Simulation summary

With r2SCAN+SOC, we obtain for Ag$_2$SnSe$_3$ (space group Fdd2) a SOC-induced valence-band spin splitting of 10 meV, a valence-band spin-splitting strength α$_v$ of 0.16 eV Å, a SOC-induced conduction-band spin splitting of 0.00 meV and a conduction-band spin-splitting constant α of 0.14 eV Å. With r2SCAN+SOC, we obtain for C$_{22}$H$_{30}$N$_4$O$_{12}$Zn$_3$ (space group P$\bar{1}$) a SOC-induced valence-band spin splitting of 0.00 meV, a valence-band spin-splitting strength α$_v$ of 0.00 eV Å, a SOC-induced conduction-band spin splitting of 0.00 meV and a conduction-band spin-splitting constant α of 0.00 eV Å. Calculations on CsZnGaBr$_4$ (space group P2$_1$/m) with r2SCAN+SOC yield a SOC-induced valence-band spin splitting of 0.00 meV, a valence-band spin-splitting strength α$_v$ of 0.00 eV Å, a SOC-induced conduction-band spin splitting of 0.00 meV and a conduction-band spin-splitting constant α of 0.00 eV Å. Calculations on La$_2$B$_8$O$_{15}$ (space group P2/c) with r2SCAN+SOC yield a SOC-induced valence-band spin splitting of 0.00 meV, a valence-band spin-splitting strength α$_v$ of 0.00 eV Å, a SOC-induced conduction-band spin splitting of 0.00 meV and a conduction-band spin-splitting constant α of 0.00 eV Å.